formula	symmetry	method	remark	result
orthorhombic NaHg2NiF7	Imma	PBE+U	-	unit cell volume (44 atoms) 659.1 Å³
HP1-SiS2	P21/c	rev-vdW-DF2	-	unit cell volume (12 atoms) 271.6 Å³
tetragonal NaMgSb	P4/nmm	PET-OMAD-S+D3(BJ) (machine-learned potential)	-	unit cell volume (Z = 2) 151.4 Å³; volume per atom 25.24 Å³
wurtzite MgSe	P63mc	WC	-	unit cell volume 104.8 Å³; number of atoms in the cell 4
hexagonal Cs2NbVBr6	P-6m2	r2SCAN+U+rVV10	-	unit cell volume 625.0 Å³; number of atoms in the cell 20; volume per atom 31.25 Å³
tetragonal CrPt4	I4/m	SevenNet-l3i5 (machine-learned potential)	not the ground state	unit cell volume (Z = 2) 151.1 Å³; volume per atom 15.11 Å³
B33 HfPt	Cmcm	vdW-DF2	-	unit cell volume (Z = 4) 163.0 Å³
Ca4PNBr2	P2/m	DFT-PBEsol	-	unit cell volume 184.1 Å³; number of formula units Z 1; volume per atom 23.01 Å³
MoSe2	C2/m	rVV10	-	unit cell volume (Z = 4) 259.7 Å³
tetragonal RbCdCl2Br	P4/mmm	BLYP	-	unit cell volume 166.1 Å³; number of formula units Z 1
PtAg	P-3m1	PET-OMAD-S (machine-learned potential)	-	unit cell volume (4 atoms) 62.62 Å³; volume per atom 15.66 Å³
Sn2Cd2SeSTe2	Pm	rev-vdW-DF2	-	unit cell volume 221.6 Å³; number of formula units Z 1; volume per atom 27.70 Å³
trigonal CoNi2Si6	P-3m1	MACE-MPA-0 (machine-learned potential)	-	unit cell volume (Z = 1) 119.3 Å³
monoclinic ZrTi2SSe5	Cm	optB88-vdW	-	unit cell volume 420.3 Å³; number of atoms in the cell 18
O3-NaVS2	R-3m	r2SCAN+rVV10	-	unit cell volume (hexagonal axes) 214.0 Å³; number of formula units Z 3; volume per atom 17.83 Å³
Ni2GeSi	Pmm2	MACE-MPA-0 (machine-learned potential)	-	unit cell volume 49.48 Å³; number of atoms in the cell 4
La2Au4Zn2GaSn	C222	MS1	-	unit cell volume (Z = 2) 427.3 Å³; volume per atom 21.37 Å³
V2MoTi	Immm	DFT-HSE06	-	unit cell volume 115.4 Å³; number of formula units Z 2
rhombohedral Hg2Zn3S3Te2	R3m	HISS	-	unit cell volume (hexagonal axes, 30 atoms) 757.3 Å³
NaCl-type CdS	-	DFT-PBEsol	-	unit cell volume (Z = 4) 157.9 Å³; volume per atom 19.74 Å³
monoclinic Ag2Fe2TeSe3	C2	DFT-r2SCAN	-	unit cell volume 404.6 Å³; number of formula units Z 2
hexagonal InAlSb2	P-6m2	PET-OMat-S (machine-learned potential)	-	unit cell volume 128.2 Å³; number of formula units Z 1; volume per atom 32.04 Å³
cubic MgNbRuAl	F-43m	PET-OMat-S (machine-learned potential)	-	unit cell volume (Z = 4) 253.2 Å³
BiSI	C2/m	r2SCAN+D3(BJ)	-	unit cell volume (Z = 4) 378.8 Å³